Simulation summary

[r2SCAN0] tetragonal sodium borohydride (P4_2/nmc): volume of the conventional unit cell (Z = 2) = 106.2 Å³
[r2SCAN+rVV10] BaPbO3 (barium metaplumbate) (Imma): unit-cell volume = 313.0 Å³, number of atoms in the cell = 20
[r2SCAN meta-GGA] LiBa4AuC2O10 (I-42m): unit cell volume (Z = 2) = 523.1 Å³
[DFT (PBEsol)] CrRh6Ru (P4/mmm): cell volume = 106.3 Å³, number of atoms in the cell = 8, volume per atom = 13.29 Å³
[r2SCAN meta-GGA] TiGe (F-43m): cell volume = 197.7 Å³, number of formula units Z = 4
[PET-OMat-S (machine-learned potential)] WNbAl6 (C2/m): cell volume (16 atoms) = 249.1 Å³
[HSE06 hybrid DFT] LaY3O6 (Ia-3): volume of the conventional unit cell (Z = 8) = 1252 Å³, volume per atom = 15.65 Å³
[r2SCAN meta-GGA] Y5Sc3As8 (R-3m): cell volume (hexagonal axes, 48 atoms) = 1113 Å³